Calculated properties

formula; symmetry; theory; volume of the conventional unit cell [Å³]; number of formula units Z; volume per atom [Å³]
BSF; P21/m; rev-vdW-DF2; 88.73; 2; 14.79